First-principles data

formula, symmetry, theory, result
GaBiS2, R-3m, PET-OMat-S (machine-learned potential), "unit-cell volume (hexagonal axes, 12 atoms) 291.5 Å³"
TaMoN2, P-6, PET-OMat-S (machine-learned potential), unit-cell volume (Z = 3) 134.0 Å³
SnGe6Pb, Pm, MACE-MPA-0 (machine-learned potential), unit-cell volume (8 atoms) 215.1 Å³; volume per atom 26.89 Å³
Ag6Au, Fmmm, PBEsol, unit-cell volume 466.1 Å³; number of atoms in the cell 28